Computed values

Mg3ZnO4 (Pmm2, #25)
functional: rigid-ion Morse (force field)
unit cell volume: 89.27 Å³
number of formula units Z: 1

potassium hexafluoroarsenate(V) (KAsF6) (R-3, #148)
functional: PBEsol
conventional cell volume (hexagonal axes, Z = 3): 349.9 Å³
volume per atom: 14.58 Å³

MgMnTi2O6 (R3, #146)
functional: r²SCAN
unit-cell volume (hexagonal axes): 313.8 Å³
number of atoms in the cell: 30

VAgIn2P7 (P21/m, #11)
functional: PBE
unit cell volume (Z = 2): 459.1 Å³